First-principles data

Within GGA-PBEsol, RuMn3Ag2 (No. 6) is found to have an average Ru-site bond length (12 nearest neighbors) of 2.736 Å.